Simulation summary

Ni3Sn with 4 of 18 Ni atoms replaced by Cu
functional: r²SCAN
volume change on forming from the elements: -14.3 %
heat of formation: -0.127 eV/atom
energy above competing phases: 0.038 eV/atom

doubly substituted CuAl (Cu → Au at 3 of 10 Cu sites, Al → Ga at 3 of 10 Al sites)
functional: r²SCAN
remark: it fails the test of stability
volume change on forming from the elements: -1.57 %
heat of formation: -0.229 eV/atom
energy above competing phases: 0.067 eV/atom

stoichiometric Pd5Al3
functional: r²SCAN
volume change on forming from the elements: -6.60 %
heat of formation: -664.8 kJ/mol
energy above competing phases: 0.232 kJ/mol
Young's modulus: 148 GPa
bulk modulus: 174 GPa
shear modulus: 55 GPa

Au10In3 with 1 of 6 In atoms replaced by Pb
functional: r²SCAN
volume change on forming from the elements: -4.76 %
heat of formation: -0.105 eV/atom
energy above competing phases: 0.012 eV/atom

Ni3Al with 6 of 15 Ni atoms replaced by Au
functional: r²SCAN
volume change on forming from the elements: -6.04 %
heat of formation: -0.3331 eV/atom
energy above competing phases: 0.0449 eV/atom

Cu7In3 with Pd on 3 of 28 Cu sites and Ga on 1 of 12 In sites
functional: r²SCAN
volume change on forming from the elements: -9.42 %
heat of formation: -0.1115 eV/atom
energy above competing phases: 0.0267 eV/atom

Ag5Zn8 with 2 of 16 Zn atoms replaced by In
functional: r²SCAN
volume change on forming from the elements: -2.12 %
heat of formation: -0.0165 eV/atom
energy above competing phases: 0.021 eV/atom

Ni2In with 5 of 16 Ni atoms replaced by Pd
functional: r²SCAN
remark: it fails the test of stability
volume change on forming from the elements: -13.41 %
heat of formation: -0.2035 eV/atom
energy above competing phases: 0.0980 eV/atom

AuIn2 with 4 of 14 In atoms replaced by Sn
functional: r²SCAN
volume change on forming from the elements: 2.02 %
heat of formation: -0.2690 eV/atom
energy above competing phases: 0.0029 eV/atom

Au5Sn with Cu on 10 of 20 Au sites and Zn on 2 of 4 Sn sites
functional: r²SCAN
volume change on forming from the elements: -2.99 %
heat of formation: -0.0639 eV/atom
energy above competing phases: 0.037 eV/atom

Ni3Sn4 with 1 of 12 Sn atoms replaced by Ga
functional: r²SCAN
volume change on forming from the elements: -12.15 %
heat of formation: -0.2425 eV/atom
energy above competing phases: 0.0178 eV/atom

doubly substituted Cu3Sn (Cu → Co at 3 of 30 Cu sites, Sn → Zn at 2 of 10 Sn sites)
functional: r²SCAN
volume change on forming from the elements: -8.33 %
heat of formation: 0.0151 eV/atom
energy above competing phases: 0.047 eV/atom